First-principles data

formula	space group	system	functional	remark	formation energy with the Fermi level at midgap [eV]
cubic yttrium oxide	Ia-3	yttrium-site arsenic (As_{Y}), Wyckoff site 8a, (x, y, z) = (0, 0, 0), atomic chemical potentials minimizing the defect formation energy	r²SCAN with HSE06 band edges	-	1.70
Cu2Ga2TeS3	C2	gallium-site magnesium (Mg_{Ga}), at the allowed chemical potentials that minimize its formation energy	r²SCAN with HSE06 band edges	-	0.30
MgCdTe2	Pmn21	cadmium antisite on the tellurium site (Cd_{Te}), Wyckoff site 2a, (x, y, z) = (0, 0.08, 0.37), atomic chemical potentials minimizing the defect formation energy	r²SCAN+rVV10 with HSE06 band edges	further charges may be stable	2.92
AgZnVO₄	I4̄	substitutional neodymium impurity at the silver site, chemical potential limit: equilibrium with host decomposition phases	r²SCAN with HSE06 band edges	further charges may be stable	3.00
dehydroxylated pyrophyllite (Al2Si4O11)	-	silicon-site boron (B_{Si}), 2i, frac. coords. 0.23 0.51 0.7, growth conditions minimizing the defect's E_form	r²SCAN+rVV10 with HSE06 band edges	further charges may be stable	0.20
2H-CuAlO2	P63/mmc	Cr on Cu's site, in the growth that favours it most	r²SCAN with HSE06 band edges	-	3.43
AgGaTeSe	Cc	Se on Te's site, in the growth that favours it most	r²SCAN+rVV10 with HSE06 band edges	-	0.04
Ba2LaBiO6	C2/m	lanthanum-site samarium (Sm_{La}), at the allowed chemical potentials that minimize its formation energy	r²SCAN with HSE06 band edges	further charges may be stable	0.10